MACE-MPA-0 (machine-learned potential) gives TaVSe₅ [I4mm] a unit-cell volume of 523.8 Å³, a number of atoms in the cell of 14 and a volume per atom of 37.41 Å³.